Q: What does PBEsol+DMFT give for the (001) surface of TiWO$_{4}$ in #4 (5.1 Å film)?
A: The largest lasting moment of a d shell in the paramagnet is 0.000 μB and the largest instantaneous moment of a d shell is 1.255 μB.

Q: What does PBEsol+DMFT give for MoCrN$_{2}$ in #8 (on the lattice of CrNbN2)?
A: The largest lasting moment of a d shell in the paramagnet is 2.614 μB and the largest instantaneous moment of a d shell is 2.961 μB.

Q: What does PBEsol+DMFT give for Ni2In-type FeMnGe in #194 (+1% uniaxial strain along [1-100])?
A: The largest lasting moment of a d shell in the paramagnet is 3.095 μB and the largest instantaneous moment of a d shell is 3.349 μB.

Q: What does PBEsol+DMFT give for Pt$_{3}$V in #221 (+3% uniaxial strain along [001], other dimensions held)?
A: The largest lasting moment of a d shell in the paramagnet is 1.431 μB, the largest instantaneous moment of a d shell is 2.251 μB and the mass enhancement of the quasiparticles is 2.184.

Q: What does PBEsol+DMFT give for RhW$_{5}$ in #123?
A: The largest lasting moment of a d shell in the paramagnet is 0.192 μB, the largest instantaneous moment of a d shell is 1.282 μB and the mass enhancement of the quasiparticles is 1.082.

Task: estimate the PBEsol+DMFT result for TiZr$_{3}$O$_{8}$ in #215.
Answer: largest lasting moment of a d shell in the paramagnet 0.000 μB and largest instantaneous moment of a d shell 1.180 μB

Task: estimate the PBEsol+DMFT result for the (010) surface of Mn$_{2}$ScYCSi$_{2}$ in #8 (5.5 Å film).
Answer: largest lasting moment of a d shell in the paramagnet 2.596 μB and largest instantaneous moment of a d shell 2.998 μB

Q: What does PBEsol+DMFT give for Fe6IrSi in R-3m?
A: The largest lasting moment of a d shell in the paramagnet is 2.227 μB and the largest instantaneous moment of a d shell is 2.566 μB.